Task: estimate the MACE-MPA-0 (machine-learned potential) result for TiCoNiAl2 [Pm] (1 + 1 superlattice).
Answer: E_f -0.25 eV atom⁻¹

Task: estimate the optB88-vdW result for ScZrAu6 [P4/mmm] (remark: doubtful: it includes the strain energy of another functional's geometry).
Answer: E_f -0.39 eV atom⁻¹

Task: estimate the BEEF-vdW result for AgSb2F12 [P-1].
Answer: E_f -2.12 eV atom⁻¹

Experimentally, Ni2SiO4 (Fd-3m) has a formation enthalpy of -328 kcal/mol (spinel, 298 K).
Task: estimate the r²SCAN+U result for Ni2SiO4 [Fd-3m].
Answer: E_f -2.05 eV atom⁻¹

Q: What does r²SCAN+SOC give for TlAsSe2 [R3m]?
A: The E_f is -0.20 eV atom⁻¹.

Task: estimate the r2SCAN result for Sc2VN3 [P-3m1].
Answer: E_f -1.86 eV atom⁻¹

Q: What does r²SCAN+U give for a random solid solution of LuNixCo1−xO3 (x = 0.5) [Pnma]?
A: The E_f is -2.52 eV atom⁻¹.

Q: What does r2SCAN give for Zr2Zn2Sn [P63/mmc]?
A: The E_f is -0.30 eV atom⁻¹.

Task: estimate the PET-OMat-S (machine-learned potential) result for CdZn7S5Se3 [P3m1].
Answer: E_f -0.74 eV atom⁻¹

Q: What does PBEsol give for WHfVO6 [P312] (remark: not the ground state)?
A: The E_f is -2.55 eV atom⁻¹.

Q: What does r2SCAN give for PtAg2 [P6_3/mmc]?
A: The E_f is -0.05 eV atom⁻¹.

Q: What does r2SCAN give for PdGaAl [F-43m]?
A: The E_f is -0.54 eV atom⁻¹.

Q: What does r²SCAN+rVV10 give for SiOS [I2_12_12_1]?
A: The E_f is -1.79 eV atom⁻¹.

Q: What does r2SCAN give for Zr2Ti3Ge4 [Pnma]?
A: The E_f is -0.89 eV atom⁻¹.

Q: What does PBEsol give for Li4CuNCl2 [Immm]?
A: The E_f is -1.08 eV atom⁻¹.

Task: estimate the r2SCAN result for K8Au6O [R-3].
Answer: E_f -0.46 eV atom⁻¹